| formula | functional | remark | result |
|---|---|---|---|
| Pb3Pt on amorphous HfO2 | DFT (r2SCAN) | a learned potential made the glass; this method failed a lab check: effective work function on HfO₂ | EWF 4.201 eV |
| interface between crystalline PdTi and a-HfO2, with 2 O/nm² at the interface | DFT (r2SCAN) | a learned potential made the glass; this method failed its lab check | EWF 3.962 eV |
| interface between crystalline MoZr and a-HfO2, with 7 O/nm² at the interface | DFT (r2SCAN) | a learned potential made the glass; this method failed its lab check | EWF 3.366 eV |
| interface between largely disordered MgRe and a-ZrO2, with 2 O/nm² at the interface | DFT (r2SCAN) | a learned potential made the glass; this method failed its lab check | EWF 3.487 eV |
| interface between crystalline Zr3HfC4 and a-HfO2 | DFT (r2SCAN) | a learned potential made the glass; this method failed its lab check | EWF 4.575 eV |
| interface between Ni3Al and a-SiO2 | DFT (r2SCAN) | a learned potential made the glass | EWF 4.38 eV; workfunction of the detached gate metal 4.47 eV; unrelaxed work of adhesion 0.751 J/m^2 |
| interface between crystalline Pt3Nb and a-HfO2 | DFT (r2SCAN) | a learned potential made the glass; this method failed its lab check | EWF 4.603 eV |
| interface between NbTi and a-Al2O3 | DFT (r2SCAN) | a learned potential made the glass; this method failed a lab check: effective work function on HfO₂ | EWF 3.857 eV |
| ScW on amorphous Al2O3 | DFT (r2SCAN) | a learned potential made the glass; this method failed a lab check: effective work function on HfO₂ | EWF 3.412 eV |
| interface between Ru3Pt and a-HfO2 | DFT (r2SCAN) | a learned potential made the glass; this method failed a lab check: effective work function on HfO₂ | EWF 4.573 eV |
| La3Pd on amorphous ZrO2 | DFT (r2SCAN) | a learned potential made the glass; this method failed a lab check: effective work function on HfO₂ | EWF 3.563 eV |
| largely disordered NiZr on amorphous HfSiO4 | DFT (r2SCAN) | a learned potential made the glass; this method failed its lab check | EWF 3.994 eV |